Simulation summary

We ran GGA-PBEsol on TiCuAl2 intermetallic (R-3m, #166) and found that its unit cell volume (hexagonal axes) is 358.7 Å³ and its number of formula units Z is 6. When NiAl2 intermetallic (I4/mmm, #139) is calculated with r²SCAN, the unit cell volume (12 atoms) is 178.7 Å³. We ran r2SCAN+rVV10 on Sb2S5 (Ama2, #40) and found that its unit cell volume is 745.1 Å³ and its number of atoms in the cell is 28. We ran r²SCAN on PbHOBr (P6_3mc, #186) and found that its unit cell volume (Z = 2) is 161.8 Å³. When YbPd2Pt intermetallic (P4/mmm, #123) is calculated with r²SCAN (remark: doubtful), the unit cell volume is 67.61 Å³ and the number of atoms in the cell is 4. We ran PET-OMat-S (machine-learned potential) on cubic perovskite KSnI3 (Pm-3m, #221) and found that its unit cell volume (Z = 1) is 245.4 Å³ and its volume per atom is 49.07 Å³. When RuPt intermetallic (P4/mmm, #123) is calculated with vdW-DF3-opt1, the unit cell volume (2 atoms) is 28.58 Å³. We ran r²SCAN on Co3Be2P (cobalt beryllium phosphide) (P-3m1, #164) and found that its unit cell volume is 53.58 Å³, its number of formula units Z is 1 and its volume per atom is 8.930 Å³.